Task: estimate the PBEsol result for inverse perovskite AlCSc$_3$.
Answer: unit cell volume (5 atoms) 89.39 Å³

Task: estimate the SevenNet-0 (machine-learned potential) result for CsLaTe$_2$ (space group R$\bar{3}$m).
Answer: unit cell volume (hexagonal axes, 12 atoms) 529.8 Å³

Q: What does HSE06 give for BeLi$_2$O$_2$ (space group Iba2)?
A: The unit cell volume is 152.4 Å³ and the number of formula units Z is 4.

Q: What does r2SCAN+D3(BJ) give for In$_4$N$_5$Y (space group C2/m)?
A: The unit cell volume (20 atoms) is 257.8 Å³ and the volume per atom is 12.89 Å³.

Task: estimate the r²SCAN result for ordered GaP$_{0.5}$As$_{0.5}$ (space group P3m1).
Answer: unit cell volume 86.78 Å³ and number of atoms in the cell 4

Q: What does r2SCAN+rVV10 give for CaFeOS (space group Cmc21)?
A: The unit cell volume is 268.7 Å³ and the number of formula units Z is 4.

Task: estimate the r²SCAN result for Mg$_2$NiSc (space group I4/mmm).
Answer: unit cell volume (16 atoms) 299.8 Å³

Q: What does r²SCAN give for orthorhombic BaAg₂GaS₄ (space group #23)?
A: The unit cell volume (Z = 2) is 367.8 Å³ and the volume per atom is 22.99 Å³.

Q: What does r2SCAN+rVV10 give for AlAs$_2$Cs$_2$Na (space group Ibam)?
A: The unit cell volume is 730.8 Å³, the number of formula units Z is 4 and the volume per atom is 30.45 Å³.

Task: estimate the rVV10 result for C$_2$N$_4$O$_4$Te$_3$ (space group C2/c).
Answer: unit cell volume 898.1 Å³ and number of formula units Z 4

Task: estimate the r2SCAN+rVV10 result for Cu$_2$Se$_6$Sr (space group Pnnm).
Answer: unit cell volume (Z = 2) 416.9 Å³

Task: estimate the rVV10 result for Al$_2$InS$_3$ (space group C2/m).
Answer: unit cell volume 578.8 Å³ and number of formula units Z 4

Task: estimate the r2SCAN+rVV10 result for C7H12AgNO3S (space group C2).
Answer: unit cell volume 991.0 Å³, number of formula units Z 4 and volume per atom 9.910 Å³

Q: What does r2SCAN+SOC give for LaNiPt (space group Imma)?
A: The unit cell volume is 218.3 Å³ and the number of atoms in the cell is 12.

Task: estimate the r2SCANh result for Al$_8$Bi$_{23}$O$_{48}$Tl (space group P1).
Answer: unit cell volume (80 atoms) 1233 Å³

Task: estimate the r2SCAN+rVV10 result for GaMoSbSe$_5$ (space group P3).
Answer: unit cell volume 780.5 Å³ and number of atoms in the cell 32